r2SCAN+rVV10 gives Cs6AtBr5 (C2/m) a mean Bader charge (Cs) of 0.83 e, a mean Bader charge (At) of -0.77 e and a mean Bader charge (Br) of -0.84 e.
r²SCAN predicts that FePd12Cu6 (R-3) has a mean Bader charge (Fe) of 0.87 e, a mean Bader charge (Pd) of -0.20 e and a mean Bader charge (Cu) of 0.25 e.
r²SCAN predicts that Ni5IrGa6 (C2/m) has a mean Bader charge (Ni) of -0.30 e, a mean Bader charge (Ir) of -1.18 e and a mean Bader charge (Ga) of 0.44 e.
r²SCAN predicts that CaLa2Ag3 (P4/mmm) has a mean Bader charge (Ca) of 1.34 e, a mean Bader charge (La) of 1.31 e and a mean Bader charge (Ag) of -1.32 e.